Cu$_2$CoGa [F$\bar{4}$3m]
functional: r²SCAN
magnetic moment: 0.0 μB per atom

Nb$_2$Fe$_3$Co [R$\bar{3}$m]
functional: GGA-PBEsol
magnetic moment: 0.4 μB per atom

Rb$_2$AcF$_6$ [Immm]
functional: r²SCAN
magnetic moment: 0.1 μB per atom

RbAcCuO$_3$ [C2/m]
functional: r²SCAN
magnetic moment: 0.0 μB per atom

MgTaCo$_2$ [Fm$\bar{3}$m]
functional: N12
magnetic moment: 0.2 μB per atom

Ge$_3$Se$_4$ [P$\bar{1}$]
functional: r2SCAN+rVV10
magnetic moment: 0.0 μB per atom

FeIrO4 [I41md]
functional: r²SCAN
magnetic moment: 0.0 μB per atom

CoPd2 [I4/mmm]
functional: r²SCAN
magnetic moment: 0.9 μB per atom

Sc$_2$TiRe$_3$ [R$\bar{3}$m]
functional: r²SCAN
magnetic moment: 0.0 μB per atom

Sc$_5$Co$_4$In [P4/mmm]
functional: mBEEF
remark: doubtful
magnetic moment: 0.2 μB per atom

La$_2$Fe$_{12}$Si$_7$ [P$\bar{6}$]
functional: r²SCAN
magnetic moment: 1.3 μB per atom

Ba2Cu2SbO6 [C2/m]
functional: r²SCAN
magnetic moment: 0.1 μB per atom

Hf$_5$Ga$_3$ [P6$_3$/mcm]
functional: r²SCAN
remark: the magnetic order is undecided
magnetic moment: 0.1 μB per atom

Li$_4$MnSn$_2$Se$_7$ [Cc]
functional: r²SCAN
magnetic moment: 0.0 μB per atom

TlZrF$_5$ [P2$_1$/c]
functional: r2SCAN+rVV10
magnetic moment: 0.0 μB per atom

Al2SnAs2 [P3m1]
functional: r2SCAN+rVV10
magnetic moment: 0.0 μB per atom

ScCr$_2$Co [Imma]
functional: r²SCAN
magnetic moment: 0.0 μB per atom

La$_5$In$_4$ [C2/m]
functional: r²SCAN
magnetic moment: 0.1 μB per atom

NaUTiS$_4$ [Imma]
functional: r²SCAN
magnetic moment: 0.4 μB per atom

PdGe$_{11}$O$_{24}$ [C2]
functional: r2SCANh
magnetic moment: 0.0 μB per atom

V$_8$Sn [I4/mmm]
functional: r2SCAN+rVV10
magnetic moment: 0.0 μB per atom

Fe3B [Pnma], +2% biaxial strain in the (010) plane
functional: r²SCAN
magnetic moment: 1.8 μB per atom

CsCeVS$_4$ [P2$_1$/m]
functional: r2SCAN+rVV10
magnetic moment: 0.3 μB per atom

Cu$_2$ZnSnO$_4$ [P2/c]
functional: HSE
magnetic moment: 0.0 μB per atom

La$_2$FeNiO$_6$ [R$\bar{3}$]
functional: GGA-PBEsol
magnetic moment: 0.4 μB per atom

Mg$_3$FeO$_4$ [C2/m]
functional: r2SCAN+U
magnetic moment: 0.0 μB per atom

B2 MgRh
functional: GGA-PBEsol
magnetic moment: 0.0 μB per atom

TiCrB$_4$ [Pbam]
functional: r²SCAN
magnetic moment: 0.0 μB per atom

GdCuO$_2$ [P6$_3$/mmc]
functional: HSE
magnetic moment: 1.8 μB per atom

La2EuH8 [Immm]
functional: r²SCAN
magnetic moment: 0.6 μB per atom

Gd$_4$O$_5$ [C2]
functional: r²SCAN
magnetic moment: 3.3 μB per atom

MnC2O6 [#148], nanosheet, 4-layer slab
functional: MS-B86bl
magnetic moment: 0.3 μB per atom